Simulation summary

Ti₃PdC (titanium palladium carbide) (Cmcm)
functional: r²SCAN
formation energy: -0.69 eV per atom

amorphous C₅₅B₃₅Si₁₀ (2.907 g/cc)
functional: r2SCAN+rVV10
remark: a learned potential made the glass
vibrational specific heat (harmonic, T = 100 K): 0.125 J/(g K)
vibrational specific heat (harmonic, T = 150 K): 0.291 J/(g K)
vibrational specific heat (harmonic, T = 200 K): 0.479 J/(g K)
vibrational specific heat (harmonic, T = 250 K): 0.664 J/(g K)
vibrational specific heat (harmonic, T = 300 K): 0.834 J/(g K)
vibrational specific heat (harmonic, T = 400 K): 1.11 J/(g K)

lanthanum yttriate (P3m1), under biaxial strain of -2.25% in the (0001) plane, other dimensions fixed
functional: sX-LDA
calculated band gap: 5.43 eV

TlMg2InCl6 (C2/c)
functional: r2SCAN+rVV10
formation energy: -1.69 eV per atom

intermetallic ZrCoGa (P6̄2m), (112̄0)-oriented surface, top layer half a plane of Ga, then 2 Zr
functional: r²SCAN
vacuum work function: 3.22 eV

AgNi₂VS₄ (silver nickel vanadium sulfide) (P4̄2m), at T = 600 K
functional: r²SCAN
a-axis κ_ph within one 100 nm crystallite: 0.76 W/m-K
lattice contribution to the thermal conductivity along b within one grain of size 100 nm: 0.76 W/m-K
grain-interior phonon thermal conductivity parallel to c at 100 nm grain size: 0.54 W/m-K

BeTe (F-43m), -1.5% uniaxial strain along [110]
functional: HSE06
frequency of the lowest Γ-point optical mode (negative values denote imaginary frequencies): 475.4 1/cm

crystalline Ti3WN4 on amorphous Al2O3 with 2 O/nm² between them
functional: r²SCAN
remark: a learned potential made the glass; this method failed its lab check
gate electrode EWF: 4.048 eV

rhombohedral boron nitride, hole transport
functional: HSE06 + SOC
900 K Seebeck coefficient when doped to 1e+18 carriers per cubic centimeter: 792 uV/K
900 K Seebeck coefficient when doped to 1e+19 carriers per cubic centimeter: 594 uV/K
900 K Seebeck coefficient when doped to 1e+20 carriers per cubic centimeter: 396 uV/K
900 K Seebeck coefficient when doped to 1e+21 carriers per cubic centimeter: 199 uV/K

ordered Mg₀.₂Zn₀.₈S (Imm2)
functional: a learned potential, on a structure that the potential relaxed and DFT didn't
volume after relaxation with a machine-learning interatomic potential instead of DFT: 19.36 A^3/atom
E_f (MLIP energy and geometry, not DFT-relaxed): -1.134 eV per atom
ML-potential decomposition energy (negative if stable, structure relaxed by the potential and not by DFT): 37 meV/atom

intermetallic Ni₃Fe (Pmmn)
functional: HSE06
calculated band gap: 0.00 eV

C11H16Cl2HgN4 (P-1)
functional: HSE06
calculated band gap: 4.74 eV

copper germanium sulphide (Cmc2₁)
functional: r²SCAN
frequency of the lowest Γ-point optical mode (negative values denote imaginary frequencies): 64.41 1/cm
κ_l,avg (300 K): 7.172 W/m-K
lattice thermal conductivity (κ_xx + κ_yy + κ_zz)/3 at 300 K with one isotope per element: 7.226 W/m-K
measured: Cu2GeS3 (high-temperature modification, F-43m): thermal conductivity 1.2 W/(m K) (sample with excess chalcogen)

Bi₅Zr₂O₁₂ (bismuth zirconium oxide) (C2/m)
functional: r²SCAN
distance to the convex hull: 95 meV/atom
cohesive energy E_c: 4.93 eV per atom
ρ: 8.06 g/cc
ΔE_f with SOC: -1.814 eV per atom

La₂RhIr₃Si₄ (lanthanum rhodium iridium silicide) (P4̄m2)
functional: r²SCAN
formation energy: -1.13 eV per atom

intermetallic Ca₂AuGa (P2₁/m)
functional: r²SCAN
calculated band gap: 0.00 eV

Sr₂Cu₃O₅ (strontium copper oxide) (Cmmm)
functional: r²SCAN
largest sphere-integrated spin magnetic moment: 0.50 μB

intermetallic AcCoSn₂ (Cmcm)
functional: r²SCAN
shortest Co–Sn distance: 2.54 Å
shortest Ac–Sn distance: 3.50 Å

intermetallic NbZn (P4/mmm)
functional: r²SCAN
⟨ε_2^inter⟩ (800–2500 nm): 23

Sr2LaAg6 (P6/mmm)
functional: r²SCAN
spectral width of the indefinite-permittivity range: 0.00 eV
⟨ε_2^inter⟩ (800–2500 nm): 26

Sc6AsP2S3 (C2/m)
functional: r²SCAN
elastic stiffness constant C46: -9.0 GPa

zinc-blende Ge₀.₅Si₀.₅ (F4̄3m)
functional: HSE06
calculated smallest direct gap: 2.50 eV
ρ: 3.91 g/cc
decomposition energy (negative if stable): 18 meV/atom

ZrTiNbN3 (P3m1)
functional: r²SCAN
N(E) within ~0.2 eV of E_F: 0.394 states/eV per atom

B₃Ga₂Li₂O₉Rb (P2/c)
functional: r²SCAN
distance to the convex hull: 4 meV/atom
cohesive energy E_c: 5.57 eV per atom
ρ: 3.48 g/cc

intermetallic Ta₆PtAl (Pm3̄)
functional: r²SCAN
average volume per atom: 17.3 A^3/atom

ZnInGaSe2S2 (P1), electrons
functional: r2SCAN + SOC
600 K Seebeck coefficient when doped to 1e+18 carriers per cubic centimeter: -381 uV/K
600 K Seebeck coefficient when doped to 1e+19 carriers per cubic centimeter: -194 uV/K
600 K Seebeck coefficient when doped to 1e+20 carriers per cubic centimeter: -64 uV/K

indium gallium zinc oxide (P2/m), V_Ga–W_In center, chemically ordered alloy
functional: PBE0
remark: W_In–v_Ga(0) can rearrange into a lower defect; W_In–v_Ga can rearrange into a lower defect
trap level E_t − E_v (1+/0): 1.31 eV
trap level E_t − E_v (0/1-): 3.28 eV

intermetallic Ti₃PdZn₂ (P4mm)
functional: r²SCAN
Ti 3d orbital occupancy per atom: 3.0
occupied Ti 3d band centre relative to E_F: -1.45 eV
Pd 4d orbital occupancy per atom: 9.3
occupied Pd 4d band centre relative to E_F: -3.84 eV
Zn 3d orbital occupancy per atom: 9.9
occupied Zn 3d band centre relative to E_F: -7.37 eV

AlB₂LiO₅ (C2/c)
functional: HSE06
calculated band gap: 7.20 eV

Mg5In2 (Ibam)
functional: r²SCAN
average volume per atom: 22.9 A^3/atom

In solute in Cu at 600 K
functional: r²SCAN
grain-boundary segregation free energy ΔG_seg: -0.570 eV
minimum segregation energy: -0.925 eV
volume misfit of the solute atom: 9.81 Å³

ScAgInSn (Pmmm), (010) surface, ending in AgSn over ScIn
functional: r²SCAN
vacuum work function: 4.51 eV